Simulation summary

When Be2C [Fm-3m] is calculated with a learned potential, quasi-harmonic to first order, on a structure that the potential relaxed and DFT didn't, the αL (directional avg., 300 K, ML potential) is 6.9 ×10⁻⁶ K⁻¹, the mean linear thermal expansion coefficient from 300 to 1000 K predicted by a machine-learning potential is 10.7 ×10⁻⁶ K⁻¹, the average Grüneisen parameter at 300 K from a machine-learning potential is 1.32, the thermal pressure coefficient αK_T at 300 K (MLIP) is 4.10 MPa/K, the a-axis CTE at 300 K (MLIP) is 6.9 ×10⁻⁶ K⁻¹ and the b-axis CTE at 300 K (ML potential) is 6.9 ×10⁻⁶ K⁻¹. Measurements on it find a linear thermal expansion coefficient of 10.1 10⁻⁶/K (antifluorite, 298 to 773 K) and a linear thermal expansion coefficient of 10.5 10⁻⁶/K (cubic).
When CuV₂O₆ (copper vanadium oxide) [P4/mmm, no. 123] is calculated with r2SCAN meta-GGA, the theoretical density is 1.80 g cm⁻³ and the cohesive energy of the solid is 5.43 eV/atom.
We ran DFT (PBEsol) on ordered AlSb₀.₂₅As₀.₇₅ [P4̄3m, no. 215] (remark: doubtful) and found that its average high-frequency dielectric constant is 10.57 and its static refractive index n(0) averaged over directions is 3.252.
When MgO [Fm-3m] is calculated with GW (G0W0@PBE), the computed minimum direct energy gap is 7.182 eV. In the lab, it shows a band gap of 8.0 eV (NaCl type).